| formula | space group | theory | result |
|---|---|---|---|
| Mg₃Zr₂In₃ | Pmmm, orthorhombic | r²SCAN | worst-axis resistivity scaling figure of merit ρ0 × λ 24.1 ×10⁻¹⁶ Ω m² |
| Fe₄Al₃B₂ | P4/mmm, tetragonal | r²SCAN | worst-axis resistivity scaling figure of merit ρ0 × λ 43.4 ×10⁻¹⁶ Ω m² |
| CaAg₂IrF₈ | P2/m, monoclinic | r²SCAN | worst-axis resistivity scaling figure of merit ρ0 × λ 106 ×10⁻¹⁶ Ω m²; degree of transport spin polarisation -100 % |
| TiMo₅ | C2/m, monoclinic | r²SCAN | worst-axis resistivity scaling figure of merit ρ0 × λ 9.75 ×10⁻¹⁶ Ω m² |
| Rh₂Ga₅ | C2/c, monoclinic | r²SCAN | worst-axis resistivity scaling figure of merit ρ0 × λ 39.9 ×10⁻¹⁶ Ω m² |
| SnSb₂Te₃ | P3̄m1, trigonal | r²SCAN+rVV10 | worst-axis resistivity scaling figure of merit ρ0 × λ 38.5 ×10⁻¹⁶ Ω m² |
| MnSi2 | P4/mmm | r²SCAN | worst-axis resistivity scaling figure of merit ρ0 × λ 104 ×10⁻¹⁶ Ω m² |
| Zr₃Mn₂In₃ | P6̄2m, hexagonal | r²SCAN | worst-axis resistivity scaling figure of merit ρ0 × λ 35.5 ×10⁻¹⁶ Ω m²; degree of transport spin polarisation 44 % |
| La₄Ir₂Se | R3̄m, rhombohedral | r²SCAN+rVV10 | worst-axis resistivity scaling figure of merit ρ0 × λ 136 ×10⁻¹⁶ Ω m² |
| Co₃Ni | P2₁/m, monoclinic | r²SCAN | worst-axis resistivity scaling figure of merit ρ0 × λ 9.79 ×10⁻¹⁶ Ω m²; degree of transport spin polarisation 73 % |
| La3CuAu3 | Imm2 | r²SCAN | worst-axis resistivity scaling figure of merit ρ0 × λ 24.6 ×10⁻¹⁶ Ω m² |
| Ni₃Ge₂ | Pmma, orthorhombic | r²SCAN | worst-axis resistivity scaling figure of merit ρ0 × λ 22.8 ×10⁻¹⁶ Ω m² |
| VFe₂Pt | P4/mmm, tetragonal | r²SCAN | worst-axis resistivity scaling figure of merit ρ0 × λ 14.5 ×10⁻¹⁶ Ω m²; degree of transport spin polarisation -49 % |
| V₂WRu₅ | Pbam, orthorhombic | r²SCAN | worst-axis resistivity scaling figure of merit ρ0 × λ 20.2 ×10⁻¹⁶ Ω m² |
| SmGaSb2 | C2221 | r²SCAN+rVV10 | worst-axis resistivity scaling figure of merit ρ0 × λ 206 ×10⁻¹⁶ Ω m² |
| Ta₅Al | Cmmm, orthorhombic | r²SCAN | worst-axis resistivity scaling figure of merit ρ0 × λ 17.3 ×10⁻¹⁶ Ω m² |
| ZrFeGa | Imma, orthorhombic | r²SCAN | worst-axis resistivity scaling figure of merit ρ0 × λ 22.0 ×10⁻¹⁶ Ω m²; degree of transport spin polarisation 15 % |
| Y6NiSb2 | P-62m | r²SCAN+rVV10 | worst-axis resistivity scaling figure of merit ρ0 × λ 73.7 ×10⁻¹⁶ Ω m²; degree of transport spin polarisation 61 % |
| SrSc₅In₃ | P6₃/mcm, hexagonal | r²SCAN | worst-axis resistivity scaling figure of merit ρ0 × λ 45.8 ×10⁻¹⁶ Ω m²; degree of transport spin polarisation 10 % |
| Mg₃Pd₁₂Au | P4/mmm, tetragonal | r²SCAN | worst-axis resistivity scaling figure of merit ρ0 × λ 10.3 ×10⁻¹⁶ Ω m² |
| Sc₂Pd₅Zn | Pbam, orthorhombic | r²SCAN | worst-axis resistivity scaling figure of merit ρ0 × λ 65.5 ×10⁻¹⁶ Ω m² |
| Nb₈V₂W | C2/m, monoclinic | r²SCAN | worst-axis resistivity scaling figure of merit ρ0 × λ 14.5 ×10⁻¹⁶ Ω m² |
| YFeCoP2 | I-4m2 | r²SCAN | worst-axis resistivity scaling figure of merit ρ0 × λ 36.2 ×10⁻¹⁶ Ω m² |
| SrCu₅Au₇ | Imm2, orthorhombic | r²SCAN | worst-axis resistivity scaling figure of merit ρ0 × λ 19.4 ×10⁻¹⁶ Ω m² |
| BaRu₂Ge₂B | P4/mmm, tetragonal | r²SCAN | worst-axis resistivity scaling figure of merit ρ0 × λ 36.4 ×10⁻¹⁶ Ω m² |
| TiVAl₂ | P4/mmm, tetragonal | r²SCAN | worst-axis resistivity scaling figure of merit ρ0 × λ 20.2 ×10⁻¹⁶ Ω m² |
| NiCu5Au6 | Immm | r²SCAN | worst-axis resistivity scaling figure of merit ρ0 × λ 10.2 ×10⁻¹⁶ Ω m² |
| ordered HfGa₀.₅Al₁.₅ | R3̄m, rhombohedral | r²SCAN | worst-axis resistivity scaling figure of merit ρ0 × λ 44.9 ×10⁻¹⁶ Ω m² |
| LaAu₂Zn | Pnma, orthorhombic | r²SCAN | worst-axis resistivity scaling figure of merit ρ0 × λ 32.2 ×10⁻¹⁶ Ω m² |
| La2InSe | Cmcm | r²SCAN+rVV10 | worst-axis resistivity scaling figure of merit ρ0 × λ 40.2 ×10⁻¹⁶ Ω m² |
| CoTi₃Se₆ | R3̄, rhombohedral | r²SCAN | worst-axis resistivity scaling figure of merit ρ0 × λ 112 ×10⁻¹⁶ Ω m² |
| Mg4Rh3Cu | I4/mmm | r²SCAN | worst-axis resistivity scaling figure of merit ρ0 × λ 16.3 ×10⁻¹⁶ Ω m² |